DFT results

When the NbSe2/1L-PtS2 junction is calculated with r2SCAN+rVV10 with HSE06 band edges (remark: this method failed a lab check: a barrier's change between two contacts, against spectra), the electron barrier is 1.39 eV and the hole barrier is 1.26 eV.

We ran r2SCAN+rVV10 with HSE06 band edges on an orthorhombic Co2Si(101)/rhombohedral RbLaS2(10-14) stack, coincidence cell 2 (remark: this method failed a lab check: a barrier's change between two metals on one substrate) and found that its electron barrier is 0.355 eV and its hole barrier is 3.07 eV.

When N in place of Si at the interface of CoSi2(111) on Si(111), type A (1.95×10¹⁴ per cm²) is calculated with HSE (remark: another sort of site lies lower; an idealized interface; the same calculation in r2SCAN failed its lab check), the electron barrier is 0.53 eV and the hole barrier is 0.63 eV.

When Yb3Si5 on a GaAs(110) substrate is calculated with r2SCAN with HSE06 band edges (remark: this method failed a lab check: a barrier's change between two contacts on one III–V crystal; this method failed a lab check: a barrier's change between two nitrides or other such compounds on Si or Ge), the electron barrier is 0.49 eV and the hole barrier is 0.73 eV.

When a cubic CoSi2(111)/tetragonal Bi2O2Se(101) stack is calculated with r2SCAN+rVV10 with HSE06 band edges (remark: this method failed a lab check: a barrier's change between two metals on one substrate), the electron barrier is -0.292 eV and the hole barrier is 1.24 eV.

When an antifluorite Ir2P(100)/hexagonal WS2(0001) stack is calculated with r2SCAN+rVV10 with HSE06 band edges (remark: this method failed a lab check: a barrier's change between two metals on one substrate), the electron barrier is 0.50 eV and the hole barrier is 1.01 eV.

When Pt substituting for Ti at the TiC(111)/4H-SiC(000-1) interface (sheet concentration of 3.05×10¹⁴ atoms/cm²) is calculated with r²SCAN (remark: the cell has a built-in field; a lone dopant may differ; an idealized interface; this method failed its lab check on Si and Ge), the electron barrier is 1.38 eV and the hole barrier is 1.22 eV.

When Sc on an α-Ga2O3(0001) substrate is calculated with r2SCAN with HSE06 band edges (remark: this method failed its lab check), the electron barrier is 0.24 eV and the hole barrier is 4.38 eV.

When NbSi2 on an AlGaAs2(001) substrate is calculated with r2SCAN with HSE06 band edges (remark: this method failed a lab check: a barrier's change between two contacts on one III–V crystal; this method failed a lab check: a barrier's change between two nitrides or other such compounds on Si or Ge), the electron barrier is 0.75 eV and the hole barrier is 0.99 eV.

When a-Ta0.8Tb0.2O2.3 on a 4H-SiC substrate is calculated with r2SCAN with hybrid band edges (remark: a learned potential made the glass; this method failed a lab check: barrier for electrons; 4f levels left out), the electron barrier is 0.375 eV.

We ran r2SCAN+rVV10 with HSE06 band edges on monolayer PtTe2 on NbSe2 (remark: this method failed a lab check: a barrier's change between two contacts, against spectra) and found that its electron barrier is 0.972 eV and its hole barrier is -0.321 eV.

When CoAl(110)/BaO-terminated cubic perovskite-type BaZrO3(001) is calculated with r2SCAN+rVV10 with HSE06 band edges, the electron barrier is 1.77 eV.

When Be on an AlAs(001) substrate is calculated with r2SCAN with HSE06 band edges (remark: this method failed a lab check: a barrier's change between two contacts on one III–V crystal; this method failed a lab check: a barrier's change between two nitrides or other such compounds on Si or Ge), the electron barrier is 0.70 eV and the hole barrier is 1.29 eV.

We ran r2SCAN with HSE06 band edges on ZrAg on an O-terminated diamond(001) substrate (remark: this method failed its lab check) and found that its electron barrier is 3.15 eV and its hole barrier is 2.14 eV.

When Ir(001)/wolframite-type InTaO4(010) is calculated with r2SCAN+rVV10 with HSE06 band edges, the electron barrier is 2.00 eV.

We ran r2SCAN+rVV10 with HSE06 band edges on a hexagonal Cr2AlC(10-10)/rhombohedral RbTmO2(10-14) stack (remark: this method failed a lab check: a barrier's change between two metals on one substrate; 4f levels left out) and found that its electron barrier is 1.76 eV and its hole barrier is 3.36 eV.